Calculated properties

MgMnSi2O6 in C2/c, at 600 K
functional: r²SCAN+U
lattice thermal conductivity within one 100 nm grain (a): 2.1 W/(m K)
lattice thermal conductivity within one 100 nm grain (b): 1.7 W/(m K)
lattice thermal conductivity within one 100 nm grain (c): 3.7 W/(m K)

monoclinic V5O12 in C2, No. 5, at 300 kelvin
functional: r²SCAN+U
lattice thermal conductivity within one 100 nm grain (a): 1.0 W/(m K)
lattice thermal conductivity within one 100 nm grain (b): 0.98 W/(m K)
lattice thermal conductivity within one 100 nm grain (c): 1.6 W/(m K)

monoclinic AuGeP in C2, No. 5, at 300 kelvin
functional: r2SCAN
lattice thermal conductivity within one 100 nm grain (a): 7.2 W/(m K)
lattice thermal conductivity within one 100 nm grain (b): 11 W/(m K)
lattice thermal conductivity within one 100 nm grain (c): 12 W/(m K)

hexagonal Ba3Fe2WO9 in P63mc, No. 186, at 300 kelvin
functional: r²SCAN+U
lattice thermal conductivity within one 100 nm grain (a): 2.2 W/(m K)
lattice thermal conductivity within one 100 nm grain (b): 2.2 W/(m K)
lattice thermal conductivity within one 100 nm grain (c): 2.1 W/(m K)

orthorhombic RbLiLa2Se4 in Cmcm, No. 63, at 600 kelvin
functional: r²SCAN+rVV10
lattice thermal conductivity within one 100 nm grain (a): 1.1 W/(m K)
lattice thermal conductivity within one 100 nm grain (b): 0.59 W/(m K)
lattice thermal conductivity within one 100 nm grain (c): 0.66 W/(m K)

tetragonal GdBi2O4Cl in P4/mmm, No. 123, at 600 kelvin
functional: r2SCAN
lattice thermal conductivity within one 100 nm grain (a): 3.6 W/(m K)
lattice thermal conductivity within one 100 nm grain (b): 3.6 W/(m K)
lattice thermal conductivity within one 100 nm grain (c): 0.54 W/(m K)

Ba2MnAs2 in Ibam, at 600 K
functional: r²SCAN+rVV10
lattice thermal conductivity within one 100 nm grain (a): 0.72 W/(m K)
lattice thermal conductivity within one 100 nm grain (b): 0.59 W/(m K)
lattice thermal conductivity within one 100 nm grain (c): 1.1 W/(m K)

tetragonal LiSr4Si4N8F in P4nc, No. 104, at 300 kelvin
functional: r2SCAN
lattice thermal conductivity within one 100 nm grain (a): 2.8 W/(m K)
lattice thermal conductivity within one 100 nm grain (b): 2.8 W/(m K)
lattice thermal conductivity within one 100 nm grain (c): 4.9 W/(m K)

monoclinic MgCoO2 in P21/m, No. 11, at 300 kelvin
functional: r²SCAN+U
lattice thermal conductivity within one 100 nm grain (a): 7.3 W/(m K)
lattice thermal conductivity within one 100 nm grain (b): 11 W/(m K)
lattice thermal conductivity within one 100 nm grain (c): 8.1 W/(m K)

orthorhombic SrLaNiO4 in Cmcm, No. 63, at 300 kelvin
functional: r²SCAN+U
lattice thermal conductivity within one 100 nm grain (a): 3.6 W/(m K)
lattice thermal conductivity within one 100 nm grain (b): 2.3 W/(m K)
lattice thermal conductivity within one 100 nm grain (c): 3.7 W/(m K)

orthorhombic BaLu2O4 in Cmcm, No. 63, at 300 kelvin
functional: r2SCAN
lattice thermal conductivity within one 100 nm grain (a): 7.9 W/(m K)
lattice thermal conductivity within one 100 nm grain (b): 4.1 W/(m K)
lattice thermal conductivity within one 100 nm grain (c): 3.7 W/(m K)

Gd7O12 in R-3, at 300 K
functional: r2SCAN
remark: metallic, and in good metals electrons carry most of the heat; the lattice part leaves out scattering by electrons, so may be too high
lattice thermal conductivity within one 100 nm grain (a): 2.4 W/(m K)
lattice thermal conductivity within one 100 nm grain (b): 2.4 W/(m K)
lattice thermal conductivity within one 100 nm grain (c): 2.5 W/(m K)

orthorhombic CrSiAsO in Pmc21, No. 26, at 600 kelvin
functional: r2SCAN
lattice thermal conductivity within one 100 nm grain (a): 1.3 W/(m K)
lattice thermal conductivity within one 100 nm grain (b): 1.0 W/(m K)
lattice thermal conductivity within one 100 nm grain (c): 1.2 W/(m K)

rhombohedral NaDyS2 in R-3m, No. 166, at 600 kelvin
functional: r2SCAN
lattice thermal conductivity within one 100 nm grain (a): 2.1 W/(m K)
lattice thermal conductivity within one 100 nm grain (b): 2.1 W/(m K)
lattice thermal conductivity within one 100 nm grain (c): 0.67 W/(m K)

orthorhombic Ca2HfO4 in Pbam, No. 55, at 600 kelvin
functional: r2SCAN
lattice thermal conductivity within one 100 nm grain (a): 2.6 W/(m K)
lattice thermal conductivity within one 100 nm grain (b): 2.4 W/(m K)
lattice thermal conductivity within one 100 nm grain (c): 5.7 W/(m K)

tetragonal CuMgO2 in I41/amd, No. 141, at 300 kelvin
functional: r2SCAN
lattice thermal conductivity within one 100 nm grain (a): 13 W/(m K)
lattice thermal conductivity within one 100 nm grain (b): 13 W/(m K)
lattice thermal conductivity within one 100 nm grain (c): 4.7 W/(m K)

tetragonal GdBi2O4I in P4/mmm, No. 123, at 600 kelvin
functional: r2SCAN
lattice thermal conductivity within one 100 nm grain (a): 3.1 W/(m K)
lattice thermal conductivity within one 100 nm grain (b): 3.1 W/(m K)
lattice thermal conductivity within one 100 nm grain (c): 0.55 W/(m K)

AgMg2WO6 in P1, at 300 K
functional: r2SCAN
lattice thermal conductivity within one 100 nm grain (a): 3.0 W/(m K)
lattice thermal conductivity within one 100 nm grain (b): 2.5 W/(m K)
lattice thermal conductivity within one 100 nm grain (c): 3.0 W/(m K)

rhombohedral MgCd4Se5 in R3m, No. 160, at 300 kelvin
functional: r²SCAN+rVV10
lattice thermal conductivity within one 100 nm grain (a): 3.1 W/(m K)
lattice thermal conductivity within one 100 nm grain (b): 3.1 W/(m K)
lattice thermal conductivity within one 100 nm grain (c): 1.7 W/(m K)

Lu6RuO12 in R-3, at 300 K
functional: r2SCAN
remark: metallic, and in good metals electrons carry most of the heat; the lattice part leaves out scattering by electrons, so may be too high
lattice thermal conductivity within one 100 nm grain (a): 2.0 W/(m K)
lattice thermal conductivity within one 100 nm grain (b): 2.0 W/(m K)
lattice thermal conductivity within one 100 nm grain (c): 2.4 W/(m K)

MgTiF6 in R-3, at 300 K
functional: r2SCAN
lattice thermal conductivity within one 100 nm grain (a): 3.5 W/(m K)
lattice thermal conductivity within one 100 nm grain (b): 3.5 W/(m K)
lattice thermal conductivity within one 100 nm grain (c): 4.3 W/(m K)

Y2Se3 in Fddd, at 600 K
functional: r²SCAN+rVV10
lattice thermal conductivity within one 100 nm grain (a): 1.4 W/(m K)
lattice thermal conductivity within one 100 nm grain (b): 1.3 W/(m K)
lattice thermal conductivity within one 100 nm grain (c): 1.4 W/(m K)

MgAl2TeO6 in C2/c, at 600 K
functional: r2SCAN
lattice thermal conductivity within one 100 nm grain (a): 3.3 W/(m K)
lattice thermal conductivity within one 100 nm grain (b): 2.8 W/(m K)
lattice thermal conductivity within one 100 nm grain (c): 4.7 W/(m K)

CaCrF5 in C2/c, at 300 K
functional: r²SCAN+U
lattice thermal conductivity within one 100 nm grain (a): 3.1 W/(m K)
lattice thermal conductivity within one 100 nm grain (b): 1.9 W/(m K)
lattice thermal conductivity within one 100 nm grain (c): 3.1 W/(m K)